{"compound": "Fe1 Ru1 Te4", "space_group": "P2/m, no. 10", "method": "r2SCAN", "conduction-band Fröhlich electron–phonon coupling constant": 0.320, "electron polaron binding energy E_p [meV]": 10, "effective mass of the electron polaron [m_0]": 1.3, "Fröhlich α (holes)": 0.183, "polaron binding energy E_p (holes) [meV]": 5.8, "h⁺ polaron eff. mass [m_0]": 0.43}